Calculated properties

r²SCAN predicts that RuAs3O9 (No. 2) has an elastic modulus c45 of 0.7 GPa, an elastic modulus c46 of -2.0 GPa and an elastic modulus c56 of 0.0 GPa.
r²SCAN predicts that β-CdP2 has an elastic modulus c11 of 90.3 GPa, an elastic modulus c12 of 45.7 GPa, an elastic modulus c13 of 46.1 GPa, an elastic modulus c33 of 106 GPa, an elastic modulus c44 of 30.9 GPa and an elastic modulus c66 of 41.3 GPa.